* TiSn3S6Se2 (C2): PBEsol unit cell volume 554.6 Å³, number of formula units Z 2, volume per atom 23.11 Å³
* orthorhombic RhScSi₂ (Pnma): r2SCAN+rVV10 unit-cell volume 240.2 Å³, number of atoms in the cell 16, volume per atom 15.01 Å³
* monoclinic ordered La₃SnTe₁.₅Se₀.₅ (C2/m): r2SCAN+rVV10 unit cell volume (24 atoms) 806.6 Å³, volume per atom 33.61 Å³
* tetragonal ordered InP₀.₅As₀.₅ (P4̄m2): SevenNet-0 (machine-learned potential) volume of the conventional unit cell (4 atoms) 111.0 Å³, volume per atom 27.74 Å³
* monoclinic CrRhTa₂V₂ (P2/m): r2SCAN+rVV10 unit cell volume (6 atoms) 87.39 Å³, volume per atom 14.57 Å³
* Tl4MnO4 (P-1): PBE+U volume of the unit cell 366.1 Å³, number of formula units Z 2
* orthorhombic GaO₄V (Cmmm): PET-OMat-S (machine-learned potential) cell volume V 123.9 Å³, number of atoms in the cell 12
* rock-salt HfN (Fm3̄m): PBEsol volume of the unit cell 90.90 Å³, number of formula units Z 4
* perite (BiClO₂Pb): r²SCAN cell volume (20 atoms) 395.8 Å³, volume per atom 19.79 Å³
* BaCd2Ti2O7 (Imm2): r²SCAN unit cell volume (24 atoms) 342.5 Å³
* RbTaTeO6 (P2/c): HSE06 cell volume V (36 atoms) 541.8 Å³
* rhombohedral AlMg₂PaS₆ (R3): r²SCAN unit-cell volume (hexagonal axes) 625.8 Å³, number of atoms in the cell 30
* Ag2FeCuP2O8 (P-4): r²SCAN unit cell volume 186.4 Å³, number of formula units Z 1
* tetragonal CsF₄MgTl (I4mm): r2SCAN+D3(BJ) conventional cell volume 243.7 Å³, number of formula units Z 2, volume per atom 17.41 Å³
* monoclinic Ge₂In₂O₇: r²SCAN volume of the conventional unit cell (Z = 2) 286.9 Å³
* monoclinic Cu₄Ru₂Si (Cm): r²SCAN volume of the conventional unit cell (140 atoms) 1701 Å³, volume per atom 12.15 Å³
* monoclinic Bi₃SbSe₂Te₄ (Cm): SevenNet-0+D3(BJ) (machine-learned potential) conventional cell volume 623.9 Å³, number of formula units Z 2
* triclinic Cd₃GaMg₅Se₉ (P1): HSEsol volume of the unit cell 955.8 Å³, number of formula units Z 2
* rock-salt SnSe (Fm-3m): r2SCAN+SOC cell volume V 216.3 Å³, number of formula units Z 4, volume per atom 27.04 Å³
* Zr2ZnAl3 (P63/mmc): r2SCAN+rVV10 volume of the conventional unit cell 206.3 Å³, number of formula units Z 2, volume per atom 17.19 Å³
* hcp Cu: MEAM (force field) unit-cell volume (2 atoms) 23.61 Å³
* tetragonal Cl₂PbTe₂Tl (P4mm): optB86b-vdW unit cell volume (Z = 1) 180.7 Å³
* tetragonal Au₃Ge (I4/mmm): r²SCAN conventional cell volume (Z = 2) 141.8 Å³, volume per atom 17.73 Å³
* TaVO5 (P2/m): vdW-DF-cx volume of the unit cell (Z = 2) 175.4 Å³